At the DFT (r2SCAN) level, BaIrIn3 (Pnma) shows an indium 5p occupation number per atom of 2.2 and a band center ε_5p − EF of occupied In states of -2.84 eV.
According to DFT (r2SCAN), cubic TaCr4Ga (F-43m, No. 216) has a first-neighbor distance r(Cr–Cr) of 2.37 angstrom, a Cr–Ga nearest-neighbor distance of 2.81 angstrom and a Ta–Cr nearest-neighbor distance of 2.82 angstrom.
At the r2SCAN with HSE06 band edges level, carbon on the oxygen site in orthorhombic AgAlO2 (Pna2_1, No. 33) (Wyckoff site 4a, x = 0.12, y = 0.17, z = 0.44) shows an unpaired-spin count for q = +2 of 0.00, an unpaired-spin count for q = +1 of 1 and an unpaired-spin count for q = -1 of 1.
At the DFT (r2SCAN) level, tetragonal Zr2Ni2In (P4/mbm, No. 127) shows a reflectance at a wavelength of 450 nm of 52 %, a reflectance at a wavelength of 550 nm of 54 %, a reflectance at a wavelength of 633 nm of 52 % and a reflectance at a wavelength of 650 nm of 52 %.